{"compound": "C40 CrSi₂", "system": "under uniaxial strain of -0.5% in the [0001] direction", "method": "DFT-r2SCAN", "mean strain normal to the load axis [%]": 0.111}
{"compound": "LuAgSe₂", "space_group": "P-3m1", "method": "DFT-r2SCAN", "principal component of the electric field gradient at the selenium site [×10²¹ V/m²]": 1.30, "asymmetry parameter of the electric field gradient at Se": 0.00}
{"compound": "Cs₂ZrMo₃O₁₂", "space_group": "C2/c", "method": "DFT-r2SCAN", "average Bader volume per Cs atom [Å3]": 36.9, "average Bader volume per Zr atom [Å3]": 10.2, "average Bader volume per Mo atom [Å3]": 11.0, "average Bader volume per O atom [Å3]": 18.2}
{"compound": "Tl₃MoCl₇", "space_group": "Cm", "method": "r2SCAN+U+rVV10", "b-axis electron effective mass [mₑ]": 0.59}